Computed values

According to DFT (r2SCAN), Cd(Zn)⁰ in monoclinic Mg₂CdZnO₄ in Cm (32-atom cell) has a mean outward NN displacement Δr around the defect of 0.174 Å and a maximum host-atom displacement of 0.197 Å. At the PBEsol+SOC level, tetragonal ScAu₄ in I4/m shows a phonon energy ħω below which 50% of the resistivity ρ(77 K) arises of 9.3 meV. According to DFT (r2SCAN), cubic CoIrGa₂ in Fm3̄m has an unscreened Drude plasma energy of 4.84 eV, a lowest plasmon excitation energy of 19.98 eV, a localized surface plasmon resonance quality factor −ε1/ε2 at 633 nm of 0.10, a solar absorptance of an opaque sample of 44 %, a visible transmittance T_vis at a film thickness of 10 nm of 25 % and a mean imaginary part of the interband dielectric function from 800 to 2500 nm of 20. According to DFT (PBEsol), RbNaCdSnS4 in I-4 has a θD from elastic constants of 200.8 K. According to r2SCAN+U, triclinic Sr₂Co(SeO₃)₃ in P1̄ has a 45 component of the elastic stiffness tensor in Voigt notation of -5.7 GPa, a 46 component of the elastic stiffness tensor in Voigt notation of -0.7 GPa and a 56 component of the elastic stiffness tensor in Voigt notation of -3.0 GPa. According to r2SCAN+SOC, hole-type charge carriers in triclinic Sc₄Zr₃O₁₂ in P1 (remark: The holes are so heavy that they may hop rather than move in bands, which the calculation assumes) has a peak thermoelectric power factor per relaxation time at 300 K of 8.4 ×10¹⁰ W/(m K² s), a peak thermoelectric power factor per relaxation time at 600 K of 9.9 ×10¹⁰ W/(m K² s) and a peak thermoelectric power factor per relaxation time at 900 K of 10 ×10¹⁰ W/(m K² s). According to MS-B86bl, tetragonal RbK₂WS₄ in I4̄2m has a heat of formation of -0.91 eV atom⁻¹. According to DFT (r2SCAN), rhombohedral CoIn₂SnO₆ in R3 has an E above hull of 57 meV per atom, a cohesion energy of 4.65 eV atom⁻¹, a theoretical density of 6.96 g cm⁻³ and a ΔEf with SOC of -1.664 eV atom⁻¹.